Simulation summary

| Formula | Symmetry | Functional | Result |
|---|---|---|---|
| MgCdSn₂P₄ (magnesium cadmium tin phosphide) | I4̄ | r²SCAN | bulk modulus 64 GPa |
| UBaPO₂ | Cmcm | r²SCAN | mean atomic volume 20.8 A^3/atom |